First-principles data

formula, symmetry, functional, result
monoclinic K2YCrSe4, P2/m, r²SCAN+rVV10, yttrium electric field gradient (V_zz) 2.66 ×10²¹ V/m²; EFG asymmetry parameter η at the Y site 0.87; chromium electric field gradient (V_zz) 0.67 ×10²¹ V/m²; EFG asymmetry parameter η at the Cr site 0.75; absolute value of the nuclear quadrupole coupling constant of chromium 2.43 MHz; highest zero-field quadrupole resonance frequency of the Cr nuclei 1.33 MHz
tetragonal CrFe2Pt, P4/mmm, r2SCAN, chromium electric field gradient (V_zz) 0.98 ×10²¹ V/m²; EFG asymmetry parameter η at the Cr site 0.00; absolute value of the nuclear quadrupole coupling constant of chromium 3.55 MHz; highest zero-field quadrupole resonance frequency of the Cr nuclei 1.77 MHz; iron electric field gradient (V_zz) 4.08 ×10²¹ V/m²; EFG asymmetry parameter η at the Fe site 0.60
triclinic Cs3MnO3, P-1, r²SCAN+U, manganese electric field gradient (V_zz) 4.53 ×10²¹ V/m²; EFG asymmetry parameter η at the Mn site 0.23; absolute value of the nuclear quadrupole coupling constant of manganese 36.1 MHz; highest zero-field quadrupole resonance frequency of the Mn nuclei 10.7 MHz
Ag2PO4, I4/mmm, r2SCAN, silver electric field gradient (V_zz) 12.5 ×10²¹ V/m²; EFG asymmetry parameter η at the Ag site 0.25; phosphorus electric field gradient (V_zz) 0.39 ×10²¹ V/m²; EFG asymmetry parameter η at the P site 0.00; oxygen electric field gradient (V_zz) -8.09 ×10²¹ V/m²; EFG asymmetry parameter η at the O site 0.88
triclinic C10H14Cl2CoN2O2, P-1, r²SCAN+rVV10, chlorine electric field gradient (V_zz) 6.46 ×10²¹ V/m²; EFG asymmetry parameter η at the Cl site 0.72; absolute value of the nuclear quadrupole coupling constant of chlorine 12.8 MHz; highest zero-field quadrupole resonance frequency of the Cl nuclei 6.91 MHz
tetragonal Sc4Ag3Zn, P4/mmm, r2SCAN, zinc electric field gradient (V_zz) 0.47 ×10²¹ V/m²; EFG asymmetry parameter η at the Zn site 0.00; absolute value of the nuclear quadrupole coupling constant of zinc 1.37 MHz; highest zero-field quadrupole resonance frequency of the Zn nuclei 0.412 MHz
monoclinic C5H10N2O, Cc, r²SCAN+rVV10, oxygen electric field gradient (V_zz) -10.4 ×10²¹ V/m²; EFG asymmetry parameter η at the O site 0.94; absolute value of the nuclear quadrupole coupling constant of oxygen 6.41 MHz; highest zero-field quadrupole resonance frequency of the O nuclei 1.71 MHz
HfNbCAs, P-6m2, r2SCAN, hafnium electric field gradient (V_zz) 1.21 ×10²¹ V/m²; EFG asymmetry parameter η at the Hf site 0.00; absolute value of the nuclear quadrupole coupling constant of hafnium 98.8 MHz; highest zero-field quadrupole resonance frequency of the Hf nuclei 21.2 MHz; niobium electric field gradient (V_zz) -1.75 ×10²¹ V/m²; EFG asymmetry parameter η at the Nb site 0.00